- uranium diboride (P6/mmm), neutral O interstitial, calculated in a cell of 36 atoms: r²SCAN+D4 density of states within about 0.4 eV of the Fermi energy 0.925 states/eV per atom
- BaPdSi3 (001) (I4mm), Pd termination above 2 Si: r2SCAN WF 4.7 eV
- BaCaCuO3 (C2/m): r2SCAN (remark: without LO-TO splitting) highest Γ-point phonon frequency 531 cm-1
- HgGa2Se3 (P21/m): r²SCAN+D4 net spin moment 0.0 μB per atom
- NbMnAu2 (P4/mmm): r2SCAN C11 203 GPa, C12 109 GPa, C13 132 GPa, C33 216 GPa, C44 88.9 GPa, C66 40.4 GPa
- InGaP2S8 (012) (P222): r²SCAN+rVV10 (remark: perhaps lowered by a distortion) γ_surf 0.2 J m-2
- lanthanum oxysulfate (C2/c), C incorporated on the O sublattice, crystallographic site 8f, atomic coordinates (0.09, 0.37, 0.79): r²SCAN with HSE06 band edges (remark: further charges may be stable) PL FWHM (300 K, hole capture, initial charge -2) 0.72 eV
- Sr3YAu4Al4 (Pm): r2SCAN volumetric mass density 7.554 g cm⁻³, nearest-neighbor distance averaged over all atoms 2.826 Å, unit-cell parameter a 7.575 Å, b-axis length 4.627 Å, length of lattice vector c 7.825 Å, angle β between the conventional lattice vectors a and c 90.51 degrees
- Sr2GeS4 (Pnma): r²SCAN+rVV10 theoretical Eg 3.0 eV
- Pb3O4 (P42/mbc): phonons at Γ and the response to a field (r²SCAN) εs (AMSET input) 15.7, effective polar phonon energy 38 meV
- Zn2GeSiAs4 (Pc), (010) surface: r2SCAN γ_surf 0.6 J m-2
- La3Mg7Sn4 (C2/m): r2SCAN incompressibility 51 GPa
- BaFeS2O8 (P-3m1), +1.5% uniaxial strain along [0001]: MS-PBEl highest spin moment of any atom 3.705 μ_B
- NaSbTeO6 (P312): r²SCAN+rVV10 V/N 13 Å^3/atom
- ScCuIn2 (I4/mmm): r2SCAN PDOS(EF) of scandium 3d orbitals per eV per atom of Sc 0.50, PDOS(EF) of copper 3d orbitals per eV per atom of Cu 0.058, PDOS(EF) of indium 5s orbitals per eV per atom of In 0.046, PDOS(EF) of indium 5p orbitals per eV per atom of In 0.20
- K3In2As3 (Cmce): r²SCAN+rVV10 ΔE_hull 0.0 meV per atom, atomization energy per atom 2.75 eV/atom, volumetric mass density 3.85 g cm⁻³
- CsNaPuO3 (P21/m): r2SCAN 300 K effective density of valence-band states NV 2.3e+20 per cm³, ΔE to next VB (same spin) 0.18 eV, E_VBM − E_VBM(opposite spin) 1.96 eV
- In2AsP (P-4m2): strained cells' stresses (r²SCAN+rVV10) longitudinal modulus M passed to AMSET 107 GPa
- TlInF2 (Imma): LDA V/N 18 Å^3/atom
- rorisite (CaClF) (P4/nmm): r2SCAN n-type DOS effective mass 0.69 m_0, Nc at 300 K 1.4e+19 per cm³, energy offset of the second conduction band from the first 0.85 eV, hole effective mass 7.7 m_0, density of states effective mass of holes 17 m_0, 300 K effective density of valence-band states NV 1.8e+21 per cm³
- Rb3VCl6 (C2/c): HSE06 theoretical Eg 3.0 eV
- double perovskite Ca2AlNbO6, electrons as charge carriers: r²SCAN + SOC thermopower at 900 K for a doping level of 1e+18 cm⁻³ -818 μV K⁻¹, thermopower at 900 K for a doping level of 1e+19 cm⁻³ -620 μV K⁻¹, thermopower at 900 K for a doping level of 1e+20 cm⁻³ -422 μV K⁻¹, thermopower at 900 K for a doping level of 1e+21 cm⁻³ -230 μV K⁻¹
- Zn5HgSiO8 (Immm): r2SCAN median photon energy of the optical transitions 7.978 eV
- Sc3Zr3TaN8 (C2/m): r2SCAN shear modulus G 161 GPa, elastic modulus 388 GPa